Rb3BaBi4O12 in P4/mmm, element: O | r2SCAN, with a core hole | mean O 1s core-level binding energy from core-hole calculations: 527.69 eV | range of O 1s core-level binding energies across sites: 0.71 eV
Nb2Pb in I4/mmm | DFT-HSE06 | Debye temperature derived from elastic moduli: 336.9 K